orthorhombic ZnIr3Y3 (space group Cmcm); r2SCAN; average volume of yttrium atoms by Bader partitioning 15.3 Å3; average volume of iridium atoms by Bader partitioning 27.4 Å3; average volume of zinc atoms by Bader partitioning 15.6 Å3
monoclinic Zn5Sr3 (space group C2/m); r2SCAN; average volume of strontium atoms by Bader partitioning 22.4 Å3; average volume of zinc atoms by Bader partitioning 29.0 Å3
orthorhombic InMn2Hf2 (space group Cmmm); r2SCAN; average volume of hafnium atoms by Bader partitioning 17.4 Å3; average volume of manganese atoms by Bader partitioning 17.3 Å3; average volume of indium atoms by Bader partitioning 25.4 Å3
monoclinic C6H16Ag2Br4N2 (space group P2_1/c); r²SCAN+rVV10; average volume of silver atoms by Bader partitioning 22.4 Å3; average volume of carbon atoms by Bader partitioning 8.1 Å3; average volume of nitrogen atoms by Bader partitioning 10.1 Å3; average volume of hydrogen atoms by Bader partitioning 5.4 Å3; average volume of bromine atoms by Bader partitioning 36.9 Å3
monoclinic InCdKCl4 (space group P2_1/m); r²SCAN+rVV10; average volume of potassium atoms by Bader partitioning 21.3 Å3; average volume of cadmium atoms by Bader partitioning 19.1 Å3; average volume of indium atoms by Bader partitioning 30.1 Å3; average volume of chlorine atoms by Bader partitioning 34.2 Å3
orthorhombic ScSr2LiSi2 (space group Ibam); r2SCAN; average volume of lithium atoms by Bader partitioning 3.9 Å3; average volume of strontium atoms by Bader partitioning 22.4 Å3; average volume of scandium atoms by Bader partitioning 13.0 Å3; average volume of silicon atoms by Bader partitioning 47.5 Å3
monoclinic SrSiP2 (space group C2/c); r2SCAN; average volume of strontium atoms by Bader partitioning 19.6 Å3; average volume of silicon atoms by Bader partitioning 8.6 Å3; average volume of phosphorus atoms by Bader partitioning 32.0 Å3
tetragonal AgPdY (space group I4mm); r2SCAN; average volume of yttrium atoms by Bader partitioning 14.9 Å3; average volume of palladium atoms by Bader partitioning 23.3 Å3; average volume of silver atoms by Bader partitioning 22.2 Å3
rhombohedral CaFe2O7B2 (space group R32); r²SCAN+U; average volume of calcium atoms by Bader partitioning 12.2 Å3; average volume of iron atoms by Bader partitioning 10.1 Å3; average volume of boron atoms by Bader partitioning 1.7 Å3; average volume of oxygen atoms by Bader partitioning 17.2 Å3
Hf6P2N (space group C2/m); r2SCAN; average volume of hafnium atoms by Bader partitioning 16.5 Å3; average volume of phosphorus atoms by Bader partitioning 21.1 Å3; average volume of nitrogen atoms by Bader partitioning 11.8 Å3
YSc2ZrN4 (space group R3m); r2SCAN; average volume of yttrium atoms by Bader partitioning 12.5 Å3; average volume of scandium atoms by Bader partitioning 9.0 Å3; average volume of zirconium atoms by Bader partitioning 11.2 Å3; average volume of nitrogen atoms by Bader partitioning 14.2 Å3
NdNiSn (space group Pnma); r2SCAN; average volume of neodymium atoms by Bader partitioning 20.7 Å3; average volume of nickel atoms by Bader partitioning 18.4 Å3; average volume of tin atoms by Bader partitioning 26.0 Å3